Simulation summary

We ran DFT (PBE) on Li3B2C6 (P6/mmm) and found that its total magnetic moment is 0.00 μB/formula unit.

When Ni6Be3C (Cmmm) is calculated with r2SCAN meta-GGA, the total magnetic moment is 0.00 μB/formula unit.

We ran MN15-L on CrAg8 (I4/mmm) and found that its total magnetic moment is 4.83 μB/formula unit.

We ran r2SCAN meta-GGA on MgCo2Ga2 (P4/m) and found that its total magnetic moment is 0.00 μB/formula unit.

We ran r2SCAN meta-GGA on Fe3PtNi2 (Pmma) (remark: another spin order may be lower) and found that its total magnetic moment is 10.41 μB/formula unit.

We ran r2SCAN meta-GGA on Ta3Co4Zn (Im-3m) and found that its total magnetic moment is 4.9 μB/formula unit.

We ran r2SCAN meta-GGA on BaNi (P6_3/mmc) (remark: the magnetic order is undecided) and found that its total magnetic moment is 0.00 μB/formula unit.

We ran r2SCAN meta-GGA on Tl5Mo6Te8 (Pm) and found that its total magnetic moment is 0.00 μB/formula unit.